DFT results

We ran r2SCAN on tetragonal WCrPt14 [P4/mmm] and found that its nearest neighbours (Cr–Pt) is 2.73 Å, its nearest neighbours (Pt–Pt) is 2.73 Å and its nearest neighbours (W–Pt) is 2.73 Å.